Computed values

Formula, Space group, Functional, Remark, Result
orthorhombic BaSn3Te4, "Cmmm, #65", HSE06 + SOC, -, σcc/τ at zero doping and T = 300 K 0.00021 ×10¹⁸ per Ω m s; σcc/τ at zero doping and T = 600 K 0.036 ×10¹⁸ per Ω m s; σcc/τ at zero doping and T = 900 K 0.32 ×10¹⁸ per Ω m s
monoclinic AsSeS, "P2_1, #4", HSE06 + SOC, -, ratio of electrical conductivity to relaxation time along the highest-conductivity axis at 900 K without doping 0.00013 ×10¹⁸ per Ω m s; second-largest eigenvalue of the σ/τ tensor at zero doping and 900 K 5.2e-05 ×10¹⁸ per Ω m s; lowest principal conductivity over scattering time at 900 K without doping 3.8e-05 ×10¹⁸ per Ω m s
Ag2CdGeTe2Se2, Fmm2, r²SCAN + SOC, "The undoped crystal's own electrons and holes change the coefficient by 10 μV/K or more up to 10¹⁹ per cm³ at 300 K, up to 10²⁰ at 600 K and up to 10²⁰ at 900 K, and the second set's often at heavier doping and lower temperature too. Those values, of which some even have their sign reversed, hang on the gap, and on giving electrons and holes the same relaxation time. r2SCAN usually makes a gap too narrow. HSE06 gives these bands a gap of 0.41 eV", intrinsic σ/τ along the a axis at 300 K 0.65 ×10¹⁸ per Ω m s; intrinsic σ/τ along the a axis at 600 K 2.2 ×10¹⁸ per Ω m s; intrinsic σ/τ along the a axis at 900 K 4.8 ×10¹⁸ per Ω m s; relaxation-time-normalized electrical conductivity of the undoped crystal parallel to the b axis at 300 K 0.33 ×10¹⁸ per Ω m s; relaxation-time-normalized electrical conductivity of the undoped crystal parallel to the b axis at 600 K 1.2 ×10¹⁸ per Ω m s; relaxation-time-normalized electrical conductivity of the undoped crystal parallel to the b axis at 900 K 2.4 ×10¹⁸ per Ω m s
orthorhombic BaIn, "Cmcm, #63", r²SCAN + SOC, "The undoped crystal's own electrons and holes change the coefficient by 10 μV/K or more up to 10²¹ per cm³ at 300 K, up to 10²¹ at 600 K and up to 10²¹ at 900 K, and the second set's often at heavier doping and lower temperature too. Those values, of which some even have their sign reversed, hang on the overlap, and on giving electrons and holes the same relaxation time. r2SCAN can close a real gap. HSE06 gives these bands no gap", intrinsic conductivity normalised by the relaxation time τ at 300 K 79 ×10¹⁸ per Ω m s; intrinsic conductivity normalised by the relaxation time τ at 600 K 81 ×10¹⁸ per Ω m s; intrinsic conductivity normalised by the relaxation time τ at 900 K 84 ×10¹⁸ per Ω m s